Simulation summary

At the r2SCAN+rVV10 level, BaMoO<sub>3</sub>(111)/Bi<sub>2</sub>Se<sub>3</sub>(0001) shows a minimum distance across the interface d<sub>min</sub> of 2.45 angstrom and an interface dipole potential of -0.720 eV.
At the r2SCAN meta-GGA level, BaO<sub>2</sub> (Pnma, no. 62) shows a density of states effective mass for electrons of 3.7 m_e, an effective DOS N<sub>c</sub> (T = 300 K) of 1.8e+20 cm⁻³, a spacing of the two lowest CBs of 0.00 eV, a hole effective mass of 2.7 m_e, a m*<sub>DOS</sub>,h of 9.7 m_e and an effective valence band density of states (300 K) of 7.6e+20 cm⁻³.
At the r2SCAN+rVV10 level, FrBi2Cl7 (Cmmm) shows a hole effective mass along the c axis of 0.40 m_e, a hole effective mass along the a axis of 0.60 m_e and a m<sub>h</sub>* along b of 0.67 m_e.
At the PET-MAD, by classical dynamics at 300 K level, La<sub>2</sub>BiTe (I4<sub>1</sub>/amd, no. 141) (temperature: 1200) shows a linear thermal expansion coefficient at room temperature from molecular dynamics with a universal interatomic potential of 13.8 ppm/°C.
According to DD-RSH-CAM, CdZn<sub>3</sub>S<sub>3</sub>Te (P3m1, no. 156) (external pressure of 2 GPa) has a calculated direct gap E<sub>g</sub>,dir of 1.594 eV.
At the r2SCAN meta-GGA level, Y<sub>2</sub>Cr<sub>2</sub>Si<sub>2</sub>C (C2/m, no. 12) shows a C44 of 105 GPa, a C55 of 81.2 GPa, a C66 of 79.6 GPa, a C15 of 20.5 GPa, a C25 of -0.4 GPa and a C35 of -9.4 GPa.
At the G₀W₀@r2SCAN level, In2Ti2O7 (C2/m) shows an offset of the lowest direct bandgap above the fundamental bandgap in one-shot GW before excitonic corrections of 0.00 eV.
At the r2SCAN meta-GGA level, CaCu5-type LaNi<sub>5</sub> (0001) (P6/mmm, no. 191) (terminated by 3 Ni, with LaNi<sub>2</sub> beneath) shows a work function φ of 4.7 eV. Measurements on LaNi5 (phase not stated) find a work function of 3.47 eV (1200 to 1450 K, thermionic, at maximum emission current, thermionic emission).
At the r2SCAN+D3(BJ) level, CuNCO (R-3, no. 148) (remark: doubtful) shows an electron band mass of 2.14 m_e.
According to r2SCAN meta-GGA, Sc<sub>5</sub>CuAu<sub>4</sub> (P4/mmm, no. 123) has a spectral reflectance R(λ) at 450 nm of 28 %, a spectral reflectance R(λ) at 550 nm of 30 %, a spectral reflectance R(λ) at 633 nm of 49 % and a spectral reflectance R(λ) at 650 nm of 51 %.
According to r2SCAN meta-GGA, ZrRh<sub>2</sub> (C2/m, no. 12) has a volume of 16 A^3/atom.
According to r2SCAN+rVV10, Y<sub>3</sub>ZrSb<sub>4</sub> (Cmmm, no. 65) has a C44 of 29.1 GPa, a C55 of 80.9 GPa and a C66 of 29.3 GPa.
According to r2SCAN+rVV10, BaIn2As2 (P21/m) has a shear modulus of 25.6 GPa, an elastic modulus (E) of 63.9 GPa, a Poisson's ratio σ of 0.25, a mass density of 5.88 g/cm3, a K of 40.7 GPa and a universal elastic anisotropy (A<sub>U</sub>) of 1.1.
According to r2SCAN meta-GGA, LiCuO<sub>2</sub> (C2/m, no. 12) has an rms atomic displacement of lithium per Cartesian direction at 298 K of 0.123 angstrom, an rms atomic displacement of copper per Cartesian direction at 298 K of 0.073 angstrom and an rms atomic displacement of oxygen per Cartesian direction at 298 K of 0.088 angstrom.
At the r2SCAN+rVV10 level, Mg2TeS (I-42d) shows a hull distance of 55 meV atom⁻¹, an E<sub>coh</sub> per atom of 3.61 eV atom⁻¹, a mass density of 3.16 g/cm3 and a formation energy E<sub>f</sub> calculated with spin–orbit coupling (SOC) of -1.304 eV atom⁻¹.
According to r2SCAN meta-GGA, the (11-20) surface of Yb3AuIn3Ge2 (P-62m) (ending in half a plane of In over AuGe2 and, on the other side, ending in half a plane of In over In) has a mean surface energy γ of 1.02 J/m2 and a mean direction-averaged surface stress (tensile positive) of 0.9 N/m.
According to r2SCAN meta-GGA, VCrMnGe (F-43m, no. 216) has a logarithmic volume derivative of the magnetic moment of 1.79 and a K of 189 GPa.
At the r2SCAN+U shifted to the HSE06 gap level, V4(P4O13)(PO4)(P2O7) (P-1) shows a refractive index n at 61° from [100] (λ = 589 nm) of 1.10, a refractive index n at 31° from [100] (λ = 589 nm) of 1.52 and a RI at 589 nm (17° from the c axis) of 1.61.
At the RPA+ on HSE06's orbitals level, Be<sub>i</sub> migration in 4H-SiC (+2 charge state) (remark: this method missed its lab check) shows an energy barrier for diffusion within the (0 0 1) plane of 1.97 eV.
At the GGA-PBEsol level, Li<sub>4</sub>OBr<sub>2</sub> (I4/mmm, no. 139) shows a calculated direct gap E<sub>g</sub>,dir of 4.766 eV.
At the r2SCAN meta-GGA level, La<sub>3</sub>YAu<sub>2</sub> (Pmc2<sub>1</sub>, no. 26) shows an electric field gradient V<sub>zz</sub> at Y of -2.80 ×10²¹ V/m² and an EFG asymmetry parameter η at the Y site of 0.20.
According to r2SCAN+rVV10, AgIn<sub>5</sub>Se<sub>8</sub>(001)/BaCu<sub>2</sub>O<sub>2</sub>(001) has an ideal work of separation of 0.899 J/m2, a minimum distance across the interface d<sub>min</sub> of 2.20 angstrom and an interface dipole potential of 0.918 eV.
At the r2SCAN+rVV10 level, HfTe4Br6 (P-1) shows a volume of 35 A^3/atom.
At the r2SCAN+rVV10 level, InSiS (P-3m1, no. 164) shows a mass density of 3.99 g/cm3, an energy above the lowest-energy combination of other phases of 11 meV atom⁻¹ and an E<sub>coh</sub> per atom of 3.97 eV atom⁻¹.
At the r2SCAN+rVV10 level, CsCaIrCl6 (P312) shows an E<sub>f</sub> of -1.8 eV atom⁻¹.
According to r2SCAN meta-GGA, a neutral Si vacancy in Sc2W3Si4 (Pnma) (site 4c at 0.3 0.25 0.14, Si-rich) has a formation energy of the unrelaxed defect of 3.02 eV and a net moment change of 0.0 Bohr magnetons.
At the HSE06 hybrid DFT level, Cs<sub>8</sub>Hf<sub>2</sub>Zr<sub>2</sub>Ti<sub>11</sub>GeO<sub>35</sub>Te (P1, no. 1) shows a calculated smallest valence-to-conduction band separation at the same k-point of 3.43 eV.
At the r2SCAN+rVV10 level, KTaSBr<sub>4</sub> (C2, no. 5) shows a hull distance of 24 meV atom⁻¹, an E<sub>coh</sub> per atom of 3.92 eV atom⁻¹, a mass density of 4.56 g/cm3 and a formation energy E<sub>f</sub> calculated with spin–orbit coupling (SOC) of -1.307 eV atom⁻¹.
According to r2SCAN+rVV10, CdGeCl<sub>4</sub> (C2/m, no. 12) has a volume of 25 A^3/atom.
According to r2SCAN meta-GGA, CdRh<sub>2</sub>In (Fm-3m, no. 225) has a lowest ω<sub>opt</sub>(Γ) (< 0 if imaginary) of 154.5 cm⁻¹.
At the r2SCAN meta-GGA level, rock-salt TiN (Fm-3m) shows a volume-normalized absorption cross section of a small nanosphere in water (400–700 nm) of 45 μm²/μm³ and a volume-normalized absorption cross section of a small nanosphere in water (700–1350 nm) of 1.4 μm²/μm³.
At the r2SCAN meta-GGA level, Y<sub>2</sub>Co<sub>3</sub>Al (P6<sub>3</sub>/mmc, no. 194) shows an electric field gradient V<sub>zz</sub> at Al of -0.29 ×10²¹ V/m², an EFG asymmetry parameter η at the Al site of 0.00, an absolute value of the nuclear quadrupole coupling constant of aluminum of 1.04 MHz and an Al NQR frequency ν<sub>NQR</sub> (highest line) of 0.312 MHz.